Calculated properties

formula & symmetry & system & method & remark & E$_{surf}$ [J/m²] \\
\hline
Tl3AgO2F4 & P21/m & (001) surface & r2SCAN+rVV10 & - & 0.4 \\
Cs1 Ge4 La1 Ru4 & P4/mmm & (001) face & PBE & - & 0.2 \\
Al1 Mg1 O4 Sc1 & R3m & (10$\bar{1}$4) face & r2SCAN & - & 1.7 \\
La1 Mg2 Pd1 & Cmcm & (001) face & r2SCAN+rVV10 & - & 1.1 \\
Nb4CoSi & P4/mcc & (101) surface, 3.9 Å film & PET-OMAD-S (machine-learned potential) & - & 2.4 \\
Ho2 O7 Sc1 Ta1 & Imma & (031) face & r2SCAN & - & 1.2 \\
La3Sb & Pm-3m & (100) surface & r2SCAN & - & 0.8 \\
B1 C1 Mg1 & P$\bar{6}$m2 & (11$\bar{2}$0) face, 7.1 Å thick film & PW91 & doubtful: it includes the strain energy of another functional's geometry & 1.5 \\
rock salt lead sulfide & - & (110) face, 18.8 Å thick film & LDA & - & 0.6 \\
Cu1 Ge1 La3 Se7 & P6$_{3}$ & (10$\bar{1}$0) face & r2SCAN & - & 0.6 \\
Au3 Cu1 Sn4 & C2/m & (100) face, 16.2 Å thick film & PET-OMAD-S (machine-learned potential) & - & 1.0 \\
aluminum antimonide & - & (110) face, 6.6 Å thick film & PW91 & doubtful: it includes the strain energy of another functional's geometry & 0.6 \\
P1 Pt5 Sn1 & P4/mmm & (001) face & r2SCAN & - & 1.0 \\
ZrGa & I41/amd & (110) surface & r2SCAN & - & 1.8 \\
Cs1 Ge3 Ir1 Pt1 & P3m1 & (0001) face, alternative termination & r2SCAN+rVV10 & - & 0.6 \\
chalcopyrite copper aluminum diselenide & I$\bar{4}$2d & (110) face, 5.9 Å thick film & MACE-MPA-0 (machine-learned potential) & - & 0.3 \\